{"formula": "InO(OH)", "sg": "Pmn21", "xc": "HSE06+D3", "unit cell volume [Å³]": 78.48, "number of atoms in the cell": 8}
{"formula": "Bi2ZnTiO6", "sg": "Pmm2", "xc": "HSE06+D3", "unit cell volume [Å³]": 131.8, "number of formula units Z": 1}
{"formula": "Mg2HfIn", "sg": "P4/mmm", "xc": "MACE-MPA-0 (machine-learned potential)", "unit cell volume [Å³]": 85.85, "number of formula units Z": 1}
{"formula": "Ge₃Zr", "sg": "Cmcm, orthorhombic", "xc": "PET-OMat-S (machine-learned potential)", "unit cell volume (16 atoms) [Å³]": 300.5}